Al2Fe21B6 [Fm-3m] by r²SCAN → conventional cell volume 1217 Å³, number of formula units Z 4
V3Ti3C5N [P4/mmm] by r²SCAN+D3(BJ) → volume of the unit cell (12 atoms) 111.6 Å³
Ac3O4 [P-3m1] by GGA-PBEsol → cell volume V 281.5 Å³, number of formula units Z 2
ordered SnTe0.75S0.25 [Cmc2_1] by r²SCAN+rVV10 → unit cell volume (32 atoms) 982.8 Å³
ordered Cd0.5Zn0.5S [P3m1] by GGA-PBE → unit cell volume (4 atoms) 92.87 Å³, volume per atom 23.22 Å³
Ru12LaB6 [R-3m] by r²SCAN → volume of the unit cell (hexagonal axes) 711.8 Å³, number of atoms in the cell 57
Ti2S [P-3m1] by PET-OMAD-S (machine-learned potential) → cell volume V 46.72 Å³, number of formula units Z 1
TaBiO4 [Cmc2_1] by MACE-MPA-0+D3(BJ) (machine-learned potential) → cell volume V (24 atoms) 334.1 Å³, volume per atom 13.92 Å³
Ca3Br2F4 [I4/mmm] by HSE → unit-cell volume (18 atoms) 347.6 Å³
Ra2SiO4 [C2/c] by r²SCAN → cell volume V (56 atoms) 1023 Å³
Ti4Zn3LaO12 [Im-3] by r²SCAN+U → cell volume 424.0 Å³, number of formula units Z 2
PtSnF6 [R-3] by r²SCAN+rVV10 → volume of the conventional unit cell (hexagonal axes, 24 atoms) 357.1 Å³
NiRu2Ti [P4/mmm] by rMS-RPBEl → unit cell volume 52.71 Å³, number of formula units Z 1
Ba2Ca4P2SbAs [I4mm] by r²SCAN-L → conventional cell volume 737.4 Å³, number of formula units Z 2, volume per atom 36.87 Å³
Mo2O2IBr3 [P1] by LDA (remark: doubtful) → unit cell volume (8 atoms) 165.4 Å³
MgSc2N [P6_3/mmc] by r²SCAN → cell volume V (8 atoms) 142.6 Å³
LiLaOSe [P4/nmm] by LDA → unit cell volume 142.5 Å³, number of formula units Z 2, volume per atom 17.82 Å³
Ni5Al [C2/m] by MEAM (force field) → cell volume V 135.2 Å³, number of atoms in the cell 12
Cd8SeTe7 [P-4m2] by Stillinger-Weber (force field) → unit cell volume 530.2 Å³, number of formula units Z 1
TaWNb2C4 [Cm] by PET-OMat-S (machine-learned potential) → volume of the unit cell (Z = 2) 182.3 Å³, volume per atom 11.40 Å³
Hf2ZrTiSe8 [P2/m] by r²SCAN+D3(BJ) → unit cell volume 294.1 Å³, number of formula units Z 1
PbSbAsO6 [P312] by PET-MAD-S 1.6 (machine-learned potential) → conventional cell volume 124.2 Å³, number of atoms in the cell 9, volume per atom 13.80 Å³
NiFe3Y2 [R-3m] by r²SCAN → cell volume V (hexagonal axes, Z = 3) 295.7 Å³, volume per atom 16.43 Å³
GaAlCu2O4 [Imm2] by SevenNet-0 (machine-learned potential) → conventional cell volume 345.5 Å³, number of atoms in the cell 32